At the DFT (r2SCAN) level, a dilute Y solute in fluorite-type CoSi2 in Fm-3m (remark: it replaces Si; with a chemical potential of -0.25 eV for the replaced atom) shows an enthalpy of dissolution of the solute from its elemental form of 1.98 eV. At the DFT (r2SCAN) level, a dilute solid solution of manganese in TaAs in #109 (remark: it replaces Ta; with a chemical potential of -0.93 eV for the replaced atom) shows an enthalpy of dissolution of the solute from its elemental form of 0.67 eV. At the DFT (r2SCAN) level, a dilute P solute in Y5Ge3 in P63/mcm (remark: it replaces Ge; with a chemical potential of -2.47 eV for the replaced atom) shows an enthalpy of dissolution of the solute from its elemental form of -3.34 eV. At the DFT (r2SCAN) level, a dilute solid solution of gold in beta-Mn-type Mo3Al2C (remark: it replaces Al; with a chemical potential of -0.44 eV for the replaced atom) shows an enthalpy of dissolution of the solute from its elemental form of -0.63 eV. According to DFT (r2SCAN), a dilute Si solute in SmRhSn in P-62m (remark: it replaces Sn; with a chemical potential of -1.19 eV for the replaced atom) has an enthalpy of dissolution of the solute from its elemental form of -1.09 eV. At the DFT (r2SCAN) level, a dilute Co solute in Hf6CO in P-31c (remark: it replaces O; with a chemical potential of -5.67 eV for the replaced atom) shows an enthalpy of dissolution of the solute from its elemental form of 1.32 eV.